DFT results

hexagonal CuSc6Sn2 [P-62m]
functional: r2SCAN
nearest neighbours (Sc–Cu): 2.68 Å
nearest neighbours (Sc–Sn): 3.04 Å

LaScSi [P4/nmm]
functional: r2SCAN
nearest neighbours (Sc–Si): 2.85 Å
nearest neighbours (La–Si): 3.27 Å

triclinic Br4H2Pt [P-1]
functional: r2SCAN+rVV10
nearest neighbours (H–Br): 1.67 Å
nearest neighbours (Pt–Br): 2.44 Å

tetragonal AgMgSe2 [P4/mmm]
functional: r2SCAN
nearest neighbours (Ag–Se): 2.73 Å
nearest neighbours (Mg–Se): 2.73 Å

hexagonal AlScZn [P-6m2]
functional: r2SCAN
nearest neighbours (Zn–Al): 2.52 Å
nearest neighbours (Sc–Zn): 2.99 Å

hexagonal CGaTiV [P-6m2]
functional: r2SCAN
nearest neighbours (V–C): 2.04 Å
nearest neighbours (Ti–C): 2.09 Å
nearest neighbours (V–Ga): 2.70 Å
nearest neighbours (Ti–Ga): 2.80 Å

tetragonal CoGeRh4Zn2 [P4/mmm]
functional: r2SCAN
nearest neighbours (Rh–Ge): 2.57 Å
nearest neighbours (Rh–Zn): 2.57 Å
nearest neighbours (Co–Rh): 2.59 Å

Cu4CdZnSn2S8 [P-42m]
functional: r2SCAN
nearest neighbours (Cu–S): 2.30 Å
nearest neighbours (Zn–S): 2.37 Å
nearest neighbours (Sn–S): 2.44 Å
nearest neighbours (Cd–S): 2.52 Å